First-principles data

## Hf₅Ga₂C₃ (R3̄m), ε_biax = -1.6% in the (101̄0) plane
DFT-PBEsol results
density of states N(E) averaged over approximately E_F ± 0.2 eV: 0.263 states/eV per atom
strain-induced change in total energy: 9.174 meV/atom
average of the two in-plane principal stresses (tension taken as positive): -6.069 GPa

## Hf2Ir (I4/mmm)
DFT-HSE06 results
density of states N(E) averaged over approximately E_F ± 0.2 eV: 0.320 states/eV per atom
average electron speed at the Fermi level: 6.203 10⁵ m/s

## 1T-ZrTe2 (P-3m1)
DFT-PBEsol results
density of states N(E) averaged over approximately E_F ± 0.2 eV: 0.329 states/eV per atom
average electron speed at the Fermi level: 4.413 10⁵ m/s

## V3WSi2 (Fmm2)
TM results
density of states N(E) averaged over approximately E_F ± 0.2 eV: 0.994 states/eV per atom

## Fe₃PdB₂ (Fmm2)
HISS results
density of states N(E) averaged over approximately E_F ± 0.2 eV: 0.270 states/eV per atom
spin polarization near the Fermi level: -11.73 %
maximum spin magnetic moment on a single atom: 3.258 Bohr magnetons

## BaCa (P4/nmm)
HISS results
density of states N(E) averaged over approximately E_F ± 0.2 eV: 0.740 states/eV per atom
average electron speed at the Fermi level: 2.857 10⁵ m/s

## Zr₂CrN (R3̄m)
DFT-PBEsol results
density of states N(E) averaged over approximately E_F ± 0.2 eV: 0.798 states/eV per atom
average electron speed at the Fermi level: 2.904 10⁵ m/s
spin polarization near the Fermi level: -35.12 %
Hill-averaged shear modulus G_H: 61.90 GPa
Young's modulus E in the Hill approximation: 161.0 GPa
elastic stiffness coefficient c11: 307.9 GPa

## YPdGe₂ (R3̄m)
DFT-PBEsol results
density of states N(E) averaged over approximately E_F ± 0.2 eV: 0.375 states/eV per atom
average electron speed at the Fermi level: 5.739 10⁵ m/s
Hill-averaged shear modulus G_H: 36.81 GPa
Young's modulus E in the Hill approximation: 98.98 GPa
elastic stiffness coefficient c11: 189.8 GPa
elastic stiffness coefficient c12: 93.82 GPa

## ZnAg₃ (Pm3̄m)
MS-PBEl results
density of states N(E) averaged over approximately E_F ± 0.2 eV: 0.264 states/eV per atom
average electron speed at the Fermi level: 12.01 10⁵ m/s

## Ta₃PbC (Cmcm)
SOGGA11 results
density of states N(E) averaged over approximately E_F ± 0.2 eV: 0.569 states/eV per atom

## AuInSn (P42/mmc)
r2SCAN+D3(BJ) results
density of states N(E) averaged over approximately E_F ± 0.2 eV: 0.318 states/eV per atom

## PdNi₃B₂ (Fmm2), +2% uniaxial deformation along [100]
BEEF-vdW results
density of states N(E) averaged over approximately E_F ± 0.2 eV: 0.574 states/eV per atom
strain-induced change in total energy: 2.485 meV/atom
tension-positive uniaxial stress: 4.251 GPa

## NbAu₃ (P6₃/mmc), lattice fixed to that of NbPd₃
DFT-r2SCAN results
density of states N(E) averaged over approximately E_F ± 0.2 eV: 1.002 states/eV per atom

## NiAs-type IrSn, ε_biax = +0.5% in the (112̄0) plane
DFT-HSE06 results
density of states N(E) averaged over approximately E_F ± 0.2 eV: 0.288 states/eV per atom
average electron speed at the Fermi level: 10.56 10⁵ m/s
strain-induced change in total energy: 0.630 meV/atom
average of the two in-plane principal stresses (tension taken as positive): 1.097 GPa

## SnGe₂ (P3̄m1), ε_biax = +1% in the (0001) plane
WC results
density of states N(E) averaged over approximately E_F ± 0.2 eV: 0.069 states/eV per atom

## TiPt2S2Se4 (P3m1), at 1 GPa
MS-PBEl results
density of states N(E) averaged over approximately E_F ± 0.2 eV: 0.221 states/eV per atom

## Ag4Sn (R-3m)
DFT (LDA) results
density of states N(E) averaged over approximately E_F ± 0.2 eV: 0.292 states/eV per atom

## Ti₃V₂N₄ (C2/m), pressurized to 4 GPa
rev-vdW-DF2 results
density of states N(E) averaged over approximately E_F ± 0.2 eV: 0.291 states/eV per atom

## Mg2HfZrCo2Ga2 (P-4m2), on the lattice of Mg2HfZrRh2Ga2
optB88-vdW results
density of states N(E) averaged over approximately E_F ± 0.2 eV: 0.733 states/eV per atom
spin polarization near the Fermi level: -20.44 %
maximum spin magnetic moment on a single atom: 0.846 Bohr magnetons

## Ti2VCN2 (I4/mmm)
optB88-vdW results
density of states N(E) averaged over approximately E_F ± 0.2 eV: 0.424 states/eV per atom

## MgPtPd₄ (Cmmm), (010) facet, 11.6 Å thick film
DFT-PBEsol results
density of states N(E) averaged over approximately E_F ± 0.2 eV: 1.131 states/eV per atom

## SrAuPdSi₂ (I4̄m2)
WC results
density of states N(E) averaged over approximately E_F ± 0.2 eV: 0.452 states/eV per atom

## LiFe₃C (Pm3̄m)
AM05 results
density of states N(E) averaged over approximately E_F ± 0.2 eV: 0.758 states/eV per atom
spin polarization near the Fermi level: -81.65 %
maximum spin magnetic moment on a single atom: 1.627 Bohr magnetons

## PtRu (R3̄m)
DFT (LDA) results
density of states N(E) averaged over approximately E_F ± 0.2 eV: 1.423 states/eV per atom
average electron speed at the Fermi level: 4.326 10⁵ m/s
Hill-averaged shear modulus G_H: 165.5 GPa
Young's modulus E in the Hill approximation: 427.4 GPa
elastic stiffness coefficient c11: 562.7 GPa
elastic stiffness coefficient c12: 254.5 GPa